DFT results

## akimotoite (MgSiO$_3$) [R-3]
derived from diffusion Monte Carlo on cohesion (with LDA's fixed nodes) and from the RPA on formation and cohesion (on r2SCAN's orbitals) results
shortfall of the RPA's cohesive energy: 0.25 eV per atom

## DyNpPo4 [Imm2]
r2SCAN+rVV10 results
resistivity times mean free path along worst axis: 112 ×10⁻¹⁶ Ω m²
spin polarisation of current: -21 %

## Cs2NaDyCl6 [Fm-3m]
r2SCAN+rVV10 results
nearest neighbours (Dy–Cl): 2.61 Å
nearest neighbours (Na–Cl): 2.70 Å
nearest neighbours (Cs–Cl): 3.76 Å

## Hf$_2$Co$_5$B$_4$ (hafnium cobalt boride) [Fmmm]
r²SCAN results
plasma frequency: 3.20 eV
rms Fermi velocity: 3.05 ×10⁵ m/s
resistivity times mean free path: 15.9 ×10⁻¹⁶ Ω m²
lowest plasma frequency: 2.43 eV
highest plasma frequency: 3.96 eV
resistivity times mean free path along best axis: 11.1 ×10⁻¹⁶ Ω m²

## Tl2Ba2S3 [C2/m]
r2SCAN+rVV10 results
electron mass (along b): 0.42 m_e
electron mass (at 8° from a): 0.97 m_e
electron mass (at 8° from the normal to the ab plane): 1.4 m_e

## Sn$_4$Sb$_3$Se [Cmmm]
r2SCAN+rVV10 results
absorption of a small sphere in water (400 to 700 nm): 8.0 μm²/μm³
absorption of a small sphere in water (700 to 1350 nm): 2.7 μm²/μm³

## HfTi2C2 [R-3m], (0001) surface, ending in Ti over C
r²SCAN results
outer atoms move out from slab middle (Ti): -0.05 Å

## intermetallic Hf$_2$Mo [Cmcm]
r²SCAN results
remark: without LO-TO splitting
highest zone-center phonon frequency: 192 cm-1

## Pt(001)/GaAs(001) interface with Sn on the Ga site, 1.56×10¹⁴ per cm²
r²SCAN results
remark: a lone dopant may differ; an idealized interface; this method failed its lab check on Si and Ge
shift of the electron barrier (doped less clean): 0.13 eV

## Sn$_{13}$O$_{10}$F$_6$ [C2/c]
r²SCAN results
electrons per atom (filled shells, Sn 5s): 1.6
band centre from the valence band top (filled shells, Sn 5s): -4.32 eV
electrons per atom (filled shells, Sn 5p): 1.2
band centre from the valence band top (filled shells, Sn 5p): -3.01 eV
electrons per atom (filled shells, O 2p): 5.0
band centre from the valence band top (filled shells, O 2p): -4.01 eV

## FeAlW$_2$O$_8$ (iron aluminum tungsten oxide) [P-1]
r2SCAN+U results
elastic constant (C45): 10.6 GPa
elastic constant (C46): -12.3 GPa
elastic constant (C56): -6.9 GPa

## ScInS$_3$ (scandium indium sulfide) [Cmc2$_1$], self-trapped hole polaron
r2SCAN+rVV10 results
remark: no self-trapped carrier was found
trapping energy: 0.00 eV

## MnCO3 [P2/c]
r2SCAN+U and HSE06 results
highest polar longitudinal frequency: 1609 cm-1

## Ag$_2$GaAlTe$_4$ (silver gallium aluminum telluride) [I-4], substitutional vanadium impurity at the Ga site
r2SCAN+rVV10 with HSE06 band edges results
transition level above valence band (+1/0): 0.02 eV
transition level below conduction band (+1/0): 1.62 eV
transition level above valence band (0/-1): 1.24 eV
transition level below conduction band (0/-1): 0.40 eV

## K2MgPbTe4 [#121]
r²SCAN results
volume: 35.3 Å³/atom

## BSe [R3m]
r2SCAN+rVV10 results
lattice constant a: 3.239 Å
lattice constant c: 21.54 Å
density: 4.571 g/cm³
mean distance to the nearest neighbour: 1.901 Å
shortest distance from B to another atom: 1.709 Å